Calculated properties

We ran r2SCAN meta-GGA on CuLaZn2 [F-43m, cubic] and found that its volume of the conventional unit cell is 308.6 Å³ and its number of formula units Z is 4.

We ran MACE-MPA-0 (machine-learned potential) on Al6Ni2Rh2PtIr [I4mm, tetragonal] and found that its unit cell volume is 317.1 Å³ and its number of formula units Z is 2.

When ScGaAlN3 [I4mm] is calculated with PET-OMat-S (machine-learned potential), the unit cell volume is 120.5 Å³ and the number of formula units Z is 2.

When TaLuO4 [Cmc2_1, orthorhombic] is calculated with MACE-MPA-0 (machine-learned potential), the cell volume V is 320.9 Å³, the number of formula units Z is 4 and the volume per atom is 13.37 Å³.

When Ge3Sn3Si2 [Cm, monoclinic] is calculated with r2SCAN meta-GGA, the cell volume is 419.8 Å³, the number of formula units Z is 2 and the volume per atom is 26.24 Å³.

When Ru2Si3 [Pbcn, orthorhombic] is calculated with r2SCAN meta-GGA, the cell volume is 548.8 Å³ and the number of formula units Z is 8.

When Al4Co8Fe3Hf [Pm-3m, cubic] is calculated with r2SCAN meta-GGA, the cell volume V is 190.6 Å³ and the number of formula units Z is 1.

When LaPdZnGa2 [F222] is calculated with PET-OMat-S (machine-learned potential), the unit cell volume (Z = 4) is 401.5 Å³.

We ran DFT-LDA on Ru2SrGeAs [I4mm, tetragonal] and found that its volume of the unit cell (Z = 2) is 182.6 Å³.

We ran PET-OMAD-S (machine-learned potential) on PdIrMn6 [P-6m2, hexagonal] and found that its unit cell volume (Z = 1) is 90.59 Å³.

We ran optPBE-vdW on CdCu2AuSc4 [R-3m, rhombohedral] and found that its unit cell volume (hexagonal axes, Z = 3) is 462.7 Å³ and its volume per atom is 19.28 Å³.

We ran r2SCAN meta-GGA on Al3NaP2S2 [P-4m2, tetragonal] and found that its unit cell volume is 174.8 Å³ and its number of formula units Z is 1.

We ran MACE-MPA-0 (machine-learned potential) on PdK2Br4 [I4/mmm, tetragonal] and found that its volume of the conventional unit cell (Z = 2) is 527.6 Å³.

We ran DFT (PBEsol) on FeTi2H2 [I4/mmm, tetragonal] and found that its volume of the unit cell (Z = 2) is 91.70 Å³ and its volume per atom is 9.170 Å³.

When Hg4Te3Se [P-43m, cubic] is calculated with Stillinger-Weber (force field), the conventional cell volume is 258.0 Å³ and the number of atoms in the cell is 8.

We ran r2SCAN meta-GGA on W3Se4 [P6_3/m, hexagonal] and found that its unit-cell volume is 288.1 Å³ and its number of formula units Z is 2.

We ran r2SCAN+rVV10 on LiBeSb [P63mc] and found that its unit cell volume is 100.9 Å³ and its number of atoms in the cell is 6.

When Pt3Ni [I4/mmm] is calculated with DFT (PBEsol), the cell volume V (8 atoms) is 111.9 Å³ and the volume per atom is 13.99 Å³.

When LiSi3B2 [Cm, monoclinic] is calculated with r2SCAN meta-GGA, the unit cell volume is 305.0 Å³, the number of formula units Z is 4 and the volume per atom is 12.71 Å³.

We ran DFT (PBEsol) on ZrGeSi2O8 [C2, monoclinic] and found that its unit-cell volume (24 atoms) is 411.8 Å³.

We ran HSE06 hybrid DFT on orthorhombic CaGeO3 perovskite and found that its volume of the conventional unit cell (20 atoms) is 206.6 Å³ and its volume per atom is 10.33 Å³.

We ran PBE0 on LiBF4 [I-4, tetragonal] and found that its unit cell volume is 191.9 Å³, its number of atoms in the cell is 12 and its volume per atom is 15.99 Å³.

When hexagonal LaBr3 is calculated with vdW-DF2, the unit-cell volume is 272.5 Å³ and the number of atoms in the cell is 8.

We ran r2SCAN meta-GGA on Sr4PdCu3 [Pmm2] and found that its conventional cell volume is 224.5 Å³ and its number of formula units Z is 1.

When GaLiC4N4 [P-43m, cubic] is calculated with AM05, the unit-cell volume is 212.6 Å³, the number of atoms in the cell is 10 and the volume per atom is 21.26 Å³.

We ran HISS on In4GaP5 [I-4] and found that its unit cell volume is 481.1 Å³ and its number of formula units Z is 2.

When ZnFeLa [Pm, monoclinic] is calculated with DFT (PBE), the volume of the unit cell (Z = 8) is 487.2 Å³.

We ran DFT (PBEsol) on GaLu3O6 [R-3, rhombohedral] and found that its conventional cell volume (hexagonal axes, 60 atoms) is 760.3 Å³.

We ran r2SCAN meta-GGA on ThCeSb2 [R-3m, rhombohedral] and found that its unit cell volume (hexagonal axes) is 398.5 Å³, its number of atoms in the cell is 12 and its volume per atom is 33.21 Å³.

When Ge4Te3Se [R3m, rhombohedral] is calculated with r2SCAN+rVV10, the unit cell volume (hexagonal axes) is 654.0 Å³ and the number of formula units Z is 3.

When Zr4N [P2/m, monoclinic] is calculated with r2SCAN meta-GGA, the unit-cell volume is 193.5 Å³ and the number of formula units Z is 2.

We ran DFT (PBE) on Ge4Si3C [P3m1, trigonal] and found that its unit-cell volume (Z = 1) is 156.5 Å³.